At the DD-RSH-CAM level, a fluorine-on-oxygen antisite defect (F_O) in Ba2ScO3F in I4mm, tetragonal (position 2a, x/a = 0, y/b = 0, z/c = 0.48) shows an E(+1/-1) - E_VBM of 5.58 eV and an E_CBM - E(+1/-1) of 0.92 eV.
According to r2SCAN+rVV10, NiAs-type MgTe in P63/mmc (at 300 K) has a force from third-order IFCs as % of that from second-order IFCs at classical thermal displacements of 21, a four-phonon percentage of the total scattering rate of heat-carrying phonons of 8 and a percentage contribution of tunneling to thermal conductivity of 5.
According to HSEsol, a (001) film of Sr5Sn2 (about 8 Å thick, with In for the outermost Sn) (remark: doubtful: this k-mesh is coarse for a metal) has a work function Φ of 2.95 eV.
At the r2SCAN level, Zr4Cu in C2/m, monoclinic (same cell size and shape as Zr4Ag) shows a nearest-neighbor distance averaged over all atoms of 2.880 Å and an avg. NN distance at the Cu site (12 neighbors) of 3.087 Å.
At the r2SCAN+rVV10 level, Ba3Bi4 in P213, cubic shows a net spin moment of 0.00 μB/atom.
According to r2SCAN + spin-orbit coupling, p-type carriers in Tl2ZrS3 in P21/m, monoclinic (remark: The undoped crystal's own electrons and holes change the coefficient by 10 μV/K or more up to 10¹⁸ per cm³ at 900 K, and the second set's often at heavier doping and lower temperature too. Those values hang on the gap, and on giving electrons and holes the same relaxation time. r2SCAN usually makes a gap too narrow. HSE06 gives these bands a gap of 1.31 eV) has a maximum power factor per unit relaxation time (PF/τ) at 300 K of 4.4 ×10¹⁰ W/(m K² s), a maximum power factor per unit relaxation time (PF/τ) at 600 K of 11 ×10¹⁰ W/(m K² s) and a maximum power factor per unit relaxation time (PF/τ) at 900 K of 17 ×10¹⁰ W/(m K² s).
At the r2SCAN+rVV10 with HSE06 band edges level, a face-centered cubic Ag(111) contact to hexagonal ScAl3C3(0001) (remark: this method failed a lab check: a barrier's change between two metals on one substrate) shows a Schottky barrier height for electrons of 0.930 eV and a Schottky barrier height for holes of -0.201 eV.
According to r2SCAN, Hf2Cr4Si5 in Ibam, orthorhombic has a largest sphere-integrated spin magnetic moment of 1.62 μ_B and a stabilization energy of the best altermagnetic state over the best competing magnetic state of -20 meV per magnetic atom.
According to AM05, Rb2SCl4 in I4/mmm (remark: doubtful) has a directional harmonic mean hole mass ⟨1/mh*⟩⁻¹ of 9.181 m_0.
At the r2SCAN level, Nd2Fe12P7 in P-6, hexagonal shows an unscreened intraband plasma energy of 0.94 eV, a lowest plasmon energy of 19.16 eV, a solar absorptance αs (opaque) of 46 %, a luminous transmittance T_lum for a 10 nm thin film of 25 % and a mean imaginary part of the interband dielectric function from 800 to 2500 nm of 39.
According to r2SCAN+rVV10, BaTaSbS6 in P312, trigonal has a B/G ratio of 3.64, a P-wave velocity VP of 3.77 km/s, a sound velocity vT (shear mode) of 1.69 km/s, a mean sound velocity vm of 1.90 km/s, a θD of 189 K and a minimum lattice contribution to the thermal conductivity of 0.44 W/(m K).
According to r2SCAN, Hf4ZrTi3 in Pmm2 has a ρλ figure of merit along the worst transport axis of 21.5 ×10⁻¹⁶ Ω m² and a current spin polarization of -17 %.
At the PET-OMat-S (machine-learned potential) level, Sn2CGe in P63mc, hexagonal (biaxial ε∥ = -3.6%, (10-10) plane) (remark: without LO-TO splitting) shows a highest optical phonon frequency at Γ of 532 cm-1.
At the r2SCAN level, LiMn3Te4 in Pm-3m, cubic shows a shear modulus of 29 GPa and an elastic modulus (E) of 74 GPa.
According to r2SCAN+U, KPuGeO5 in C2/c has a ⟨V_Bader⟩(K) of 18.7 Å^3, a ⟨V_Bader⟩(Pu) of 14.9 Å^3, a ⟨V_Bader⟩(Ge) of 8.3 Å^3 and a ⟨V_Bader⟩(O) of 16.5 Å^3.
According to r2SCAN+U, LiNiPO4 in Cmcm, orthorhombic (calculated at 300 K) has a 50% quantile of the κL-weighted phonon frequency distribution of 97 cm-1 and a 90% quantile of the κL-weighted phonon frequency distribution of 205 cm-1.